First-principles data

Within r2SCAN, V3Mo5 in Im-3m is found to have a modulus of elasticity in shear of 95.0 GPa, a Young's modulus E of 253 GPa, a Poisson's ratio of 0.33, a ρ of 8.97 g/cm³, a bulk modulus of 250 GPa and an A_U of 0.60.